Calculated properties

At the r2SCAN+rVV10 level, NaOsCl6 in R-3 shows a VB1–VB2 splitting in the spin channel of the VBM of 0.05 eV. At the HSE06 + spin-orbit coupling level, TiS2 in P63mc shows an intrinsic Seebeck coefficient at 600 K of 204 μV/K and an intrinsic Seebeck coefficient at 900 K of 127 μV/K. At the HSE06 hybrid DFT level, ZnTl3AsSe4 in P1 (ε_biax = -1% in the (001) plane) shows a lattice parameter along the a axis of 5.911 Å, a b-axis lattice constant of 7.180 Å, a lattice constant c of 7.350 Å, a density of 6.802 g/cm3, an average nearest-neighbor distance of 2.555 Å and a shortest Tl–neighbor distance in the first coordination shell of 2.639 Å. According to r2SCAN+rVV10, a SrMg(111) (Pm-3m)/InGa3N4(010) (Cm) [wurtzite (11-20)] junction (remark: this method failed a lab check: work of separation) has a work of separation W_sep of 2.08 J/m2. At the r2SCAN+U level, CoFeSc2GaO7 in Pmma shows a density of 4.73 g/cm3 and a formation energy with respect to competing phases of 34 meV/atom. At the r2SCAN meta-GGA level, La2IrZn2 in C2/m shows a lightness (L*) of 75, an a* of 9, a b* coordinate in CIELAB colour space of 3 and a CIE 1976 a,b chroma of 9. According to r2SCAN+rVV10, Ba2Sn3Bi2 in C2/m (remark: metallic, and in good metals electrons carry most of the heat) has a K/G of 4.74, a longitudinal wave velocity of 2.47 km s⁻¹, a shear sound velocity of 1.00 km s⁻¹, a mean sound speed of 1.13 km s⁻¹, a Debye temperature θ_D of 104 K and a glass limit of κ_lat of 0.23 W/(m·K). According to r2SCAN+rVV10, RbBeScSe3 in Cmcm has a volume of 24.8 A^3/atom. According to r2SCAN + spin-orbit coupling, holes in the valence band of LaLuO3 in R-3 has a S (600 K, doping 1e+18 cm⁻³) of 784 μV/K, a S (600 K, doping 1e+19 cm⁻³) of 585 μV/K, a S (600 K, doping 1e+20 cm⁻³) of 387 μV/K and a S (600 K, doping 1e+21 cm⁻³) of 187 μV/K. According to r2SCAN+rVV10, IrF5 in C2/c has a volume of 12.6 A^3/atom. At the r2SCAN+rVV10 level, CsLiYBr5 in C2/c shows a mean Cs Bader volume of 39.4 Å^3, a mean Li Bader volume of 4.1 Å^3, a mean Y Bader volume of 14.7 Å^3 and a mean Br Bader volume of 43.7 Å^3. At the r2SCAN and r2SCAN+rVV10 level, AgIn5Se8 in P-42m (remark: signs depend on the cell's orientation) shows a Pockels coefficient r41 of 4.96 pm/V and a Pockels coefficient r63 of 4.85 pm/V. According to r2SCAN meta-GGA, ThCoSiC in P4/nmm has an Im ε_inter at ħω = 0.5 eV of 9.9, an Im ε_inter at ħω = 0.75 eV of 16, an Im ε_inter at ħω = 1 eV of 14, an Im ε_inter at ħω = 1.25 eV of 15, an Im ε_inter at ħω = 1.5 eV of 14 and an Im ε_inter at ħω = 2 eV of 12. At the HSE06 + spin-orbit coupling level, an AlAs1−xSbx (x = 0.125)/AlAs heterostructure, pseudomorphic on AlAs0.875Sb0.125(001) shows a conduction band discontinuity ΔE_c (positive if higher in AlAs) of -0.047 eV, a valence band discontinuity ΔE_v (positive if higher in AlAs0.875Sb0.125) of 0.201 eV, a theoretical energy gap of AlAs0.875Sb0.125 of 1.745 eV and a theoretical energy gap of AlAs of 1.898 eV. At the HISS level, Sn2TiSe4S2 in C2/m shows a theoretical min. direct gap of 1.254 eV. At the r2SCAN meta-GGA level, La2W2C3 in P21/c shows a ρλ product along the least favorable axis of 46.6 ×10⁻¹⁶ Ω m². At the r2SCAN meta-GGA level, Tl2Si2O7 in C2/m shows a volume of 12.8 A^3/atom. According to r2SCAN+DMFT at 600 K, MnGe2Se4 in Pnma (double counting: following, bands: r2scan, kelvin: 600) has a relative DMFT spectral weight of the magnetic ions at the poorer gap edge (taken as 0 for no gap or a gap set by a wide band) of 2 %. According to MACE-MPA-0 (machine-learned potential), Pt2NiIrAl6 in P3m1 (remark: without LO-TO splitting) has a highest phonon wavenumber at q = 0 (without LO–TO splitting) of 369 cm^-1. According to r2SCAN+rVV10 with HSE06 band edges, an aluminum atom occupying a magnesium lattice site in Ca5MgTe6 in C2/m (under the most favorable growth conditions for the defect) has a formation energy (charge +1, Fermi level at VBM) of -0.21 eV, a formation energy (charge 0, Fermi level at VBM) of 1.08 eV and a formation energy (charge -1, Fermi level at VBM) of 2.75 eV. At the r2SCAN meta-GGA level, Y2Fe5B4 in Fmmm shows a PDOS(E_F) of yttrium 4d orbitals per eV per atom of Y of 0.28, a PDOS(E_F) of iron 3d orbitals per eV per atom of Fe of 0.40 and a PDOS(E_F) of boron 2p orbitals per eV per atom of B of 0.082. According to r2SCAN meta-GGA, Sr2Au3ZnGe4 in P-4m2 has a phonon energy at 50% accumulation of the 77 K electrical resistivity of 6.8 meV. At the r2SCAN meta-GGA level, Zr4BiAsP2 in P-6m2 shows a volume of 20.7 A^3/atom. According to r2SCAN+rVV10 with HSE06 band edges, I-4 ZnAl2Te4(001) on P213 FeSi(100) has a valence band discontinuity ΔE_v (positive if higher in ZnAl2Te4) of -0.40 eV and a conduction band discontinuity ΔE_c (positive if higher in ZnAl2Te4) of 0.34 eV.